Calculated properties

r2SCAN run on Hf3TiN4(10-11) slab [R-3m, no. 166], terminated by Hf over Hf, N and N finished: work function = 3.7 eV
r2SCAN run on Sc5MgIr6 [Immm] finished: ε″ (interband, 3 eV) = 7.0, ε″ (interband, 5 eV) = 18